MACE-MPA-0 (machine-learned potential) gives Ag₂AlGaO₄ (space group P3̄m1) a cell volume (8 atoms) of 96.13 Å³.